PBEsol+D3(BJ) run on AgIn in Pm-3m (remark: doubtful: it includes the strain energy of another functional's geometry) finished: total-energy difference E − E_P4mm = 18.81 meV per atom